Simulation summary

BaIr2Al3 in No. 63 by r2SCAN → shear modulus 52.9 GPa, E 137 GPa, transverse contraction ratio 0.30, density 8.46 g/cc, bulk modulus of elasticity 108 GPa, A^U 0.92
Na2FeAlO4 in P41 by r2SCANh → computed min. direct gap 4.37 eV, density 3.06 g/cc, decomposition energy (negative if stable) 14 meV/atom
Ti2Ta2Zn(100) surface in No. 69, t_film = 5.2 Å by r2SCAN → density of states N(E) averaged over approximately EF ± 0.2 eV 1.201 states/eV per atom
tetragonal La2BiO2 (103) covered by cubic Al (110), lattice match 4 by r2SCAN+rVV10 → interface separation energy 1.20 J/m², shortest film–substrate distance 1.81 Å, ΔΦ (Al relative to La2BiO2) 0.566 eV
Ti2TaWMo2Co2 in Pmm2, 1 + 1 superlattice by EAM (force field) (remark: doubtful: it relaxed to a cell whose proportions differ from the given one's by over 8%) → volume 15 Å³ per atom
HfCo2Al5 in No. 139 by r2SCAN → shear modulus 101 GPa, E 242 GPa, transverse contraction ratio 0.20, density 6.33 g/cc, bulk modulus of elasticity 137 GPa, A^U 0.19
Cu2ZnGeTeS3 in No. 8 by r2SCAN+rVV10 → incompressibility 76 GPa
SrMnOSe in No. 11 by r2SCAN and HSE06 → εs 9
Bi3HfNbO9 in No. 4 by r2SCAN shifted to the HSE06 gap + SOC → long-wavelength refractive index 2.33, high-frequency dielectric constant 5.42, RI at 589 nm 2.42, optical birefringence (λ → ∞) 0.053, birefringence value (Δn) at λ = 589 nm 0.061, νd 21
AgIn2SbTe2 in No. 119, conduction electrons by HSE06 + SOC → highest power factor normalised by the relaxation time at 300 K 0.73 ×10¹⁰ W/(m K² s), highest power factor normalised by the relaxation time at 600 K 4.1 ×10¹⁰ W/(m K² s), highest power factor normalised by the relaxation time at 900 K 14 ×10¹⁰ W/(m K² s)
Cs4KHg3F12 in No. 229 by r2SCAN → plasma frequency 1.12 eV, rms band velocity at the Fermi level 1.74 ×10⁵ m/s, ρ·λ 74.0 ×10⁻¹⁶ Ω m², spin polarization P of the electric current -100 %
AlGeTe3 in No. 162, evaluated at temperature T = 600 K by r2SCAN+rVV10 → lattice contribution to the thermal conductivity parallel to a 2.5 W/(m·K), lattice thermal conductivity along the b axis 2.5 W/(m·K), lattice thermal conductivity along the c axis 0.53 W/(m·K)
CuFeAtO6 in No. 102 by r2SCAN+U → E_f -0.7 eV/atom
μ-Ta6Fe7 by r2SCAN+DMFT at 600 K with a fixed double counting, paramagnetic → gap in the paramagnetic DMFT spectral function 0.0 eV, largest DMFT instantaneous on-site magnetic moment (z component) 1.91 μB, DMFT persistent local moment 0.72 μB
BaRu2Ga2B in P4/mmm by r2SCAN → Re(ε) at 633 nm 5.4, ε2 at 633 nm 14
CrFe3Si2 in P-3m1 by r2SCAN → computed Eg 0.3 eV